{"compound": "Hf2Cr3N5", "space_group": "I4/mmm", "method": "PET-OMat-S (machine-learned potential)", "remark": "not the ground state", "volume of the unit cell (Z = 2) [Å³]": 205.6}